1. Co2PdZn8 (space group #71): r2SCAN meta-GGA E_form -0.09 eV per atom
2. FePd2Pt (space group #11): r2SCAN meta-GGA E_form -0.21 eV per atom
3. BaAl2Ge2 (space group I4/mmm): MACE-MPA-0 (machine-learned potential) E_form -0.39 eV per atom
4. PdCr2O6 (space group #58): r2SCAN meta-GGA E_form -1.57 eV per atom
5. Sc3PbN (space group #221): r2SCAN meta-GGA E_form -1.19 eV per atom
6. V2MoCu (space group #225): r²SCAN+SOC E_form 0.10 eV per atom
7. Ba4SrSb3O12 (space group #229): r2SCAN meta-GGA E_form -2.41 eV per atom
8. Na4DySc3Te8 (space group #166): r²SCAN+rVV10 E_form -1.44 eV per atom
9. In3.5Ga3.5Te10 (space group #155), configurationally random alloy: r²SCAN+rVV10 E_form -0.40 eV per atom
10. HfZrSn2Se8 (space group #119): rev-vdW-DF2 E_form -0.60 eV per atom
11. La4AmN5 (space group I4): r2SCAN meta-GGA E_form -1.45 eV per atom
12. NbCdCl4 (space group #12): r²SCAN+D3(BJ) E_form -1.20 eV per atom
13. In2PSb (space group #31): PET-OMAD-S (machine-learned potential) E_form -0.10 eV per atom
14. Cu2Ta4O11 (space group Cc): r²SCAN+U E_form -2.69 eV per atom
15. CsLiThBr6 (space group #163): r²SCAN+rVV10 E_form -1.92 eV per atom
16. SrPd4Bi (space group #216): r2SCAN meta-GGA E_form -0.39 eV per atom
17. Nb5Ge2Sb (space group I4/mcm): r2SCAN meta-GGA E_form -0.46 eV per atom
18. MgIn4Ga4 (space group #139): r2SCAN meta-GGA E_form 0.06 eV per atom
19. YNiGe3 (space group #65): revTPSS E_form -0.68 eV per atom
20. YRh2Ga2 (space group #129): r2SCAN meta-GGA E_form -0.88 eV per atom
21. LiCaBi (space group #62): r2SCAN meta-GGA E_form -0.97 eV per atom
22. Ta2Ru3Pd3 (space group #47): DFT (PBEsol) E_form -0.34 eV per atom
23. Ca2Cu3AlPb4 (space group #115): r2SCAN meta-GGA E_form -0.16 eV per atom
24. La3Cu3Al8 (space group #71): r2SCAN meta-GGA E_form -0.39 eV per atom
25. BiSbTe3 (space group R3m): rev-vdW-DF2 E_form -0.17 eV per atom
26. CuRuF5 (space group #44): r2SCAN meta-GGA E_form -1.77 eV per atom
27. Ba2SmInTe5 (space group Cmc21): DFT (PBEsol) E_form -1.31 eV per atom
28. BiAsSe3 (space group #62): HSE06+D3 E_form -0.24 eV per atom
29. Mg2Ti2O5Cl2 (space group #139): r²SCAN+rVV10 E_form -2.91 eV per atom
30. MgPt4Ni2Pd2 (space group #44): PET-OMat-S (machine-learned potential) E_form -0.22 eV per atom
31. In2Ga5AlP8 (space group #156): revTPSS (remark: doubtful: it includes the strain energy of another functional's geometry) E_form -0.31 eV per atom
32. 2H-LiNbSe2: r2SCAN meta-GGA E_form -1.24 eV per atom